Computed values

germanium monoxide [Pmn2₁] | r2SCAN+rVV10 | electron band mass: 0.42 m_e
chalcopyrite AgGaTe₂(110) deposited on orthorhombic BaPbO₃(121) | r2SCAN+rVV10 | work of separation: 1.30 J/m² | shortest distance across the interface: 1.81 Å